Computed values

Na3LuTiO5 in C2/m, #12 was studied in DFT-HSE06, where its magnetic moment per atom equals 0.00 μB per atom.

CaNi3P6 in P2/m was studied in DFT-r2SCAN, where its magnetic moment per atom equals 0.00 μB per atom.

Within r2SCAN+rVV10, diniobium carbide in P-3m1, #164 is found to have a magnetic moment per atom of 0.00 μB per atom.

Within r2SCAN+D4, SbCl2F in Ama2, #40 is found to have a magnetic moment per atom of 0.00 μB per atom.

BaCoWO6 in P312, #149 was studied in r2SCAN+U, where its magnetic moment per atom equals 0.00 μB per atom.

Within HSEsol, KAg2As in I4_1/amd, #141 is found to have a magnetic moment per atom of 0.00 μB per atom.

Li2AlTaO5 in P4/nmm, #129 was studied in r2SCAN+D4, where its magnetic moment per atom equals 0.00 μB per atom.

Within r2SCAN+rVV10, AgScSe2 in Pnma, #62 is found to have a magnetic moment per atom of 0.00 μB per atom.

Within DFT-r2SCAN, TaH in P63mc is found to have a magnetic moment per atom of 0.00 μB per atom.

Within DFT-r2SCAN, NaGa2AlF6 in Fm-3m, #225 is found to have a magnetic moment per atom of 0.00 μB per atom.

Pd4Zn in I4/m, #87 was studied in DFT-r2SCAN (remark: the magnetic order is undecided), where its magnetic moment per atom equals 0.08 μB per atom.

Within DFT-r2SCAN, europium orthoniobate in I4_1/a, #88 (remark: the magnetic order is undecided) is found to have a magnetic moment per atom of 1.00 μB per atom.

Within r2SCAN+rVV10, Ca3Ni4Ga4 in I-43m, #217 is found to have a magnetic moment per atom of 0.00 μB per atom.

MnBi in P63/mmc was studied in DFT-PBE, where its magnetic moment per atom equals 1.75 μB per atom. When it is measured, the saturation moment per atom is 1.9 μB (NiAs type).

LaZn2 in Fd-3m, #227 was studied in DFT-PBE, where its magnetic moment per atom equals 0.00 μB per atom.

Within r2SCAN+rVV10, LiBi3O4I2 in Amm2, #38 is found to have a magnetic moment per atom of 0.00 μB per atom.